Simulation summary

Hf2PdPt5 (space group Pbam) was studied in r²SCAN, where its unit-cell volume (Z = 2) equals 256.5 Å³.
Within SevenNet-l3i5+D3(BJ) (machine-learned potential), rhombohedral UO2F2 (space group R-3m, no. 166) is found to have a unit-cell volume (hexagonal axes, Z = 3) of 245.9 Å³.
CrFeCoCu (space group F-43m) was studied in DFT-LDA (remark: doubtful: the cells may be in different spin or electronic states, so their differences needn't come from the stated change), where its unit-cell volume (Z = 4) equals 171.3 Å³.
Within r²SCAN, Ti6C (space group P-31m) is found to have a unit-cell volume of 110.7 Å³ and a number of formula units Z of 1.